Ba2VO4 in I4/mmm | constrained RPA (on r²SCAN's bands without spin) | constrained-RPA Hund's rule coupling in the frontier d manifold: 0.40 eV | ratio (cost of electron transfer between two ions)/(orbital broadening by hopping): 1.88 | cRPA U/W ratio of the frontier d bands: 1.67 | U_cRPA (frontier d bands): 3.5 eV